First-principles data

Q: What does HSE06 + spin-orbit coupling give for hexagonal Sr2Zn2Sb2O [P63/mmc]?
A: The intrinsic σ/τ at 600 K is 0.00066 ×10¹⁸ per Ω m s and the intrinsic σ/τ at 900 K is 0.024 ×10¹⁸ per Ω m s.

Q: What does r²SCAN + spin-orbit coupling give for YAlC [Cmcm] (remark: The undoped crystal's own electrons and holes change the coefficient by 10 μV/K or more up to 10²¹ per cm³ at 300 K, up to 10²¹ at 600 K and up to 10²¹ at 900 K, and the second set's often at heavier doping and lower temperature too. Those values, of which some even have their sign reversed, hang on the overlap, and on giving electrons and holes the same relaxation time. r2SCAN can close a real gap. HSE06 gives these bands no gap)?
A: The undoped electrical conductivity over relaxation time along the c axis at 300 K is 230 ×10¹⁸ per Ω m s, the undoped electrical conductivity over relaxation time along the c axis at 600 K is 230 ×10¹⁸ per Ω m s and the undoped electrical conductivity over relaxation time along the c axis at 900 K is 230 ×10¹⁸ per Ω m s.

Q: What does r²SCAN + spin-orbit coupling give for monoclinic PtP2S6 [C2] (remark: The undoped crystal's own electrons and holes change the coefficient by 10 μV/K or more up to 10¹⁸ per cm³ at 900 K, and the second set's often at heavier doping and lower temperature too. Those values hang on the gap, and on giving electrons and holes the same relaxation time. r2SCAN usually makes a gap too narrow. HSE06 gives these bands a gap of 1.85 eV)?
A: The intrinsic σ/τ at 600 K is 5.9e-05 ×10¹⁸ per Ω m s and the intrinsic σ/τ at 900 K is 0.0058 ×10¹⁸ per Ω m s.

Q: What does r²SCAN + spin-orbit coupling give for rhombohedral BiAsTeSe2 [R3m] (remark: The undoped crystal's own electrons and holes change the coefficient by 10 μV/K or more up to 10¹⁸ per cm³ at 300 K, up to 10¹⁹ at 600 K and up to 10²⁰ at 900 K, and the second set's often at heavier doping and lower temperature too. Those values, of which some even have their sign reversed, hang on the gap, and on giving electrons and holes the same relaxation time. r2SCAN usually makes a gap too narrow. HSE06 gives these bands a gap of 0.24 eV)?
A: The intrinsic σ/τ at 300 K is 0.064 ×10¹⁸ per Ω m s, the intrinsic σ/τ at 600 K is 0.69 ×10¹⁸ per Ω m s and the intrinsic σ/τ at 900 K is 2.3 ×10¹⁸ per Ω m s.

Q: What does r²SCAN + spin-orbit coupling give for orthorhombic ThReB4 [Cmmm] (remark: The undoped crystal's own electrons and holes change the coefficient by 10 μV/K or more up to 10²¹ per cm³ at 300 K, up to 10²¹ at 600 K and up to 10²¹ at 900 K, and the second set's often at heavier doping and lower temperature too. Those values, of which some even have their sign reversed, hang on the overlap, and on giving electrons and holes the same relaxation time. r2SCAN can close a real gap. HSE06 gives these bands no gap)?
A: The intrinsic σ/τ at 300 K is 170 ×10¹⁸ per Ω m s, the intrinsic σ/τ at 600 K is 170 ×10¹⁸ per Ω m s and the intrinsic σ/τ at 900 K is 170 ×10¹⁸ per Ω m s.

Q: What does r²SCAN + spin-orbit coupling give for orthorhombic Cu2ZnGeSe2S2 [Pmn21] (remark: The undoped crystal's own electrons and holes change the coefficient by 10 μV/K or more up to 10¹⁸ per cm³ at 600 K and up to 10¹⁹ at 900 K, and the second set's often at heavier doping and lower temperature too. Those values, of which some even have their sign reversed, hang on the gap, and on giving electrons and holes the same relaxation time. r2SCAN usually makes a gap too narrow. HSE06 gives these bands a gap of 1.45 eV)?
A: The relaxation-time-normalized electrical conductivity of the undoped crystal parallel to the a axis at 600 K is 0.011 ×10¹⁸ per Ω m s, the relaxation-time-normalized electrical conductivity of the undoped crystal parallel to the a axis at 900 K is 0.15 ×10¹⁸ per Ω m s, the b-axis electrical conductivity per relaxation time σ/τ of the undoped material at 600 K is 0.0064 ×10¹⁸ per Ω m s, the b-axis electrical conductivity per relaxation time σ/τ of the undoped material at 900 K is 0.082 ×10¹⁸ per Ω m s, the undoped electrical conductivity over relaxation time along the c axis at 600 K is 0.0080 ×10¹⁸ per Ω m s and the undoped electrical conductivity over relaxation time along the c axis at 900 K is 0.10 ×10¹⁸ per Ω m s.

Task: estimate the r²SCAN + spin-orbit coupling result for chalcopyrite AGSe (remark: The undoped crystal's own electrons and holes change the coefficient by 10 μV/K or more up to 10¹⁸ per cm³ at 900 K, and the second set's often at heavier doping and lower temperature too. Those values hang on the gap, and on giving electrons and holes the same relaxation time. r2SCAN usually makes a gap too narrow. HSE06 gives these bands a gap of 1.37 eV).
Answer: relaxation-time-normalized electrical conductivity of the undoped crystal parallel to the a axis at 600 K 0.0014 ×10¹⁸ per Ω m s, relaxation-time-normalized electrical conductivity of the undoped crystal parallel to the a axis at 900 K 0.040 ×10¹⁸ per Ω m s, undoped electrical conductivity over relaxation time along the c axis at 600 K 0.0016 ×10¹⁸ per Ω m s and undoped electrical conductivity over relaxation time along the c axis at 900 K 0.044 ×10¹⁸ per Ω m s

Task: estimate the r²SCAN + spin-orbit coupling result for rhombohedral SiAsSe3 [R-3].
Answer: intrinsic σ/τ at 900 K 0.0029 ×10¹⁸ per Ω m s

Task: estimate the r²SCAN + spin-orbit coupling result for BaCuScTe3 [Cmcm] (remark: The undoped crystal's own electrons and holes change the coefficient by 10 μV/K or more up to 10¹⁹ per cm³ at 600 K and up to 10¹⁹ at 900 K, and the second set's often at heavier doping and lower temperature too. Those values hang on the gap, and on giving electrons and holes the same relaxation time. r2SCAN usually makes a gap too narrow. HSE06 gives these bands a gap of 0.60 eV).
Answer: intrinsic σ/τ at 300 K 0.0093 ×10¹⁸ per Ω m s, intrinsic σ/τ at 600 K 0.27 ×10¹⁸ per Ω m s and intrinsic σ/τ at 900 K 1.1 ×10¹⁸ per Ω m s

Task: estimate the HSE06 + spin-orbit coupling result for tetragonal Ba2Ca2BiSbS [I4mm].
Answer: relaxation-time-normalized electrical conductivity of the undoped crystal parallel to the a axis at 300 K 4.2e-05 ×10¹⁸ per Ω m s, relaxation-time-normalized electrical conductivity of the undoped crystal parallel to the a axis at 600 K 0.024 ×10¹⁸ per Ω m s, relaxation-time-normalized electrical conductivity of the undoped crystal parallel to the a axis at 900 K 0.25 ×10¹⁸ per Ω m s, undoped electrical conductivity over relaxation time along the c axis at 300 K 3.3e-06 ×10¹⁸ per Ω m s, undoped electrical conductivity over relaxation time along the c axis at 600 K 0.0023 ×10¹⁸ per Ω m s and undoped electrical conductivity over relaxation time along the c axis at 900 K 0.027 ×10¹⁸ per Ω m s

Task: estimate the HSE06 + spin-orbit coupling result for orthorhombic Ca2MgBiSb [Cmc21].
Answer: intrinsic σ/τ at 300 K 0.0011 ×10¹⁸ per Ω m s, intrinsic σ/τ at 600 K 0.090 ×10¹⁸ per Ω m s and intrinsic σ/τ at 900 K 0.49 ×10¹⁸ per Ω m s

Q: What does r²SCAN + spin-orbit coupling give for monoclinic Cu2HfTe3 [C2/m] (remark: The undoped crystal's own electrons and holes change the coefficient by 10 μV/K or more up to 10¹⁹ per cm³ at 300 K, up to 10¹⁹ at 600 K and up to 10²⁰ at 900 K, and the second set's often at heavier doping and lower temperature too. Those values, of which some even have their sign reversed, hang on the gap, and on giving electrons and holes the same relaxation time. r2SCAN usually makes a gap too narrow. HSE06 gives these bands a gap of 0.41 eV)?
A: The largest principal value of the undoped σ/τ tensor at 300 K is 0.57 ×10¹⁸ per Ω m s, the largest principal value of the undoped σ/τ tensor at 600 K is 3.7 ×10¹⁸ per Ω m s, the largest principal value of the undoped σ/τ tensor at 900 K is 8.4 ×10¹⁸ per Ω m s, the electrical conductivity divided by relaxation time (undoped, second-best conducting axis, 300 K) is 0.11 ×10¹⁸ per Ω m s, the electrical conductivity divided by relaxation time (undoped, second-best conducting axis, 600 K) is 0.73 ×10¹⁸ per Ω m s and the electrical conductivity divided by relaxation time (undoped, second-best conducting axis, 900 K) is 1.7 ×10¹⁸ per Ω m s.